Calculations on the $\mathrm{C_{N}}$-$\mathrm{V_{Ga}}$ complex in wurtzite gallium nitride in P6$_3$mc, no. 186 with HSE06 hybrid DFT (remark: C_N–v_Ga(+2) can rearrange into a lower defect; C_N–v_Ga can rearrange into a lower defect) yield a metastable transition level above valence band (+3/+2) of 0.36 eV, a metastable transition level below conduction band (+3/+2) of 2.83 eV, a metastable transition level above valence band (+2/+1) of 1.87 eV and a metastable transition level below conduction band (+2/+1) of 1.33 eV.
With HSE06 hybrid DFT, we obtain for Mg on Zr's site next to interstitial F in monoclinic ZrO2 in P21/c (remark: Mg_Zr–F_i(-1) can rearrange into a lower defect; Mg_Zr–F_i can rearrange into a lower defect) a metastable transition level above valence band (-1/-2) of 2.33 eV and a metastable transition level below conduction band (-1/-2) of 2.88 eV.
With HSE06 hybrid DFT, we obtain for $\mathrm{C_{N}}$ in 2H-aluminum nitride a metastable transition level above valence band (+3/+2) of 0.47 eV and a metastable transition level below conduction band (+3/+2) of 5.12 eV.
Calculations on the $\mathrm{C_{B}}$-$\mathrm{Mg_{B}}$ complex in h-boron nitride in P6$_3$/mmc, no. 194 with HSE06 hybrid DFT yield a metastable transition level above valence band (0/-1) of 5.06 eV and a metastable transition level below conduction band (0/-1) of 0.49 eV.
Calculations on the $\mathrm{Al_{Ge}}$-$\mathrm{N_{O}}$ complex in argutite (germanium dioxide) with r2SCAN meta-GGA yield a metastable transition level above valence band (+2/+1) of 0.09 eV.
With HSE06 hybrid DFT, we obtain for the $\mathrm{F_{O}}$-$\mathrm{O_{i}}$ complex in monoclinic gallium oxide (remark: F_O–O_i(0) has rearranged away from the named sites; F_O–O_i(-1) has rearranged away from the named sites) a metastable transition level above valence band (0/-1) of 1.44 eV and a metastable transition level below conduction band (0/-1) of 2.74 eV.
Calculations on the $\mathrm{C_{O}}$-$\mathrm{F_{O}}$ complex in alpha-quartz silica with r2SCAN meta-GGA (remark: C_O–F_O(+1) has rearranged away from the named sites) yield a metastable transition level above valence band (+2/+1) of -0.11 eV.
Calculations on $\mathrm{N_{O}}$ in hafnium silicate in I4$_1$/amd, no. 141 with r2SCAN meta-GGA yield a metastable transition level above valence band (+4/+3) of 0.28 eV and a metastable transition level above valence band (+3/+2) of -0.26 eV.
With HSE06 hybrid DFT, we obtain for the $\mathrm{V_{O}}$-$\mathrm{V_{O}}$ complex in IGZO in P2/m, no. 10 (an ordered alloy) a metastable transition level above valence band (+3/+2) of 1.44 eV, a metastable transition level below conduction band (+3/+2) of 1.54 eV, a metastable transition level above valence band (+1/0) of 2.67 eV and a metastable transition level below conduction band (+1/0) of 0.32 eV.
With HSE06 hybrid DFT, we obtain for Zr on Hf's site next to interstitial O in HfO2 in Pca21 a metastable transition level above valence band (+1/0) of 0.77 eV, a metastable transition level below conduction band (+1/0) of 5.32 eV, a metastable transition level above valence band (0/-1) of 2.92 eV, a metastable transition level below conduction band (0/-1) of 3.17 eV, a metastable transition level above valence band (-1/-2) of 1.81 eV and a metastable transition level below conduction band (-1/-2) of 4.28 eV.
Calculations on the $\mathrm{P_{C}}$-$\mathrm{C_{i}}$ complex in carbon in Fd$\bar{3}$m, no. 227 with r2SCAN meta-GGA (remark: P_C–C_i(0) is lower with its parts further apart; the host may rearrange around P_C–C_i(-1)) yield a metastable transition level above valence band (0/-1) of 1.64 eV.